First-principles data

compound; space group; method; colour parameter L*; CIE a*; CIELAB b*; metric chroma C*_ab
MgPdSi; P21/c, #14; r²SCAN; 77; 2; 0.00; 2